First-principles data

Sb2S2Se (R3m) by PBEsol+D3(BJ) => unit cell volume (hexagonal axes) 348.7 Å³, number of formula units Z 3
Ge3 O12 Te2 (R-3) by HSE06 hybrid DFT => unit cell volume (hexagonal axes) 521.2 Å³, number of atoms in the cell 51
Lu1 Mo1 S24 Sc22 Se24 (P1) by r2SCAN meta-GGA => unit cell volume 1570 Å³, number of atoms in the cell 72, volume per atom 21.81 Å³
Ir3 Ni1 Si4 (Pm) by revPBE => unit cell volume (8 atoms) 113.9 Å³, volume per atom 14.24 Å³
Al1 N4 Sc2 Y1 (Cmme) by DFT (PBE) => unit cell volume 377.4 Å³, number of formula units Z 4, volume per atom 11.79 Å³
Ga1 In3 N4 (P-43m) by PET-MAD-S 1.6+D3(BJ) (machine-learned potential) => unit cell volume (8 atoms) 114.4 Å³
Co1 Fe2 Pt1 (Pmmm) by DFT (PBEsol) => unit cell volume 48.71 Å³, number of formula units Z 1, volume per atom 12.18 Å³
Mg1 Ni2 O4 (I41/amd) by r2SCAN meta-GGA => unit cell volume (28 atoms) 276.9 Å³
Hf1 Ru2 Ti2 V2 Zr1 (P-4m2) by r2SCAN+D3(BJ) => unit cell volume (8 atoms) 129.9 Å³
Fr2 H2 Pt1 (I4/mmm) by r2SCAN meta-GGA => unit cell volume (Z = 2) 278.0 Å³
In1 Se3 Zr2 (P-3m1) by PET-OMat-S (machine-learned potential) => unit cell volume 148.2 Å³, number of atoms in the cell 6
ScGa3 (P63/mmc) by r2SCAN meta-GGA => unit cell volume 137.1 Å³, number of formula units Z 2
Be2HgSe3 (Cc) by DFT (PBEsol) => unit cell volume 484.1 Å³, number of formula units Z 4
C1 Ge2 Si1 (P3m1) by PET-MAD-S 1.6 (machine-learned potential) => unit cell volume (Z = 2) 129.0 Å³, volume per atom 16.12 Å³
Al1 Mo3 (Fm-3m) by DFT (PBEsol) => unit cell volume (Z = 4) 241.1 Å³, volume per atom 15.07 Å³
Fe2 O5 Zr1 (Cmcm) by r2SCAN+U => unit cell volume (Z = 4) 397.4 Å³
rocksalt barium monosulfide (Fm-3m) by rSCAN => unit cell volume 266.0 Å³, number of atoms in the cell 8, volume per atom 33.25 Å³
Ag1 Cl3 Mn1 (R32) by r2SCAN+rVV10 => unit cell volume (hexagonal axes) 664.8 Å³, number of formula units Z 6
Al1 Ga1 Sb2 (R3m) by r2SCAN meta-GGA => unit cell volume (hexagonal axes) 699.8 Å³, number of formula units Z 6
Ag1 Au2 La3 O6 (C2/m) by revPBE => unit cell volume 488.8 Å³, number of formula units Z 2
ε-FeSi-type nickel monosilicide by r2SCAN meta-GGA => unit cell volume (8 atoms) 89.00 Å³
In3 Ir2 (P-3m1) by BEEF-vdW => unit cell volume 101.7 Å³, number of atoms in the cell 5
Ge1 Si1 (Cm) by GFN1-xTB (tight binding) => unit cell volume (12 atoms) 277.1 Å³
fcc argon (Fm-3m) by r2SCAN+D3(BJ)-ATM => unit cell volume 149.3 Å³, number of atoms in the cell 4